When Mn2Al (I4/mmm) is calculated with DFT (r2SCAN), the maximum local moment m_max is 3.12 Bohr magnetons, the saturation magnetisation μ_0M_s is 0.00 T, the modulus of the electron spin polarization P(EF) is 0.00 % and the energy by which FM order is favored over the best competing order is -41 meV per magnetic atom.
We ran r2SCAN+rVV10 on the trigonal La2O3(0001)/Bi2GeTe4(0001) interface and found that its interfacial work of separation is 0.285 J m-2, its d_min (film–substrate) is 3.21 Å and its interfacial dipole is -0.0680 eV.
When H in an interstitial position (H_i) in CaZn2Sb2 (P-3m1) is calculated with r2SCAN+rVV10 with HSE06 band edges (remark: further charges may be stable), the (+/−) charge transition level above the VBM is 0.03 eV and the (+/−) charge transition level below the CBM is 0.48 eV.
We ran DFT (r2SCAN) on ZrNbC (P-3m1) (under 10 GPa) and found that its ΔV/V0 is -5.234 %.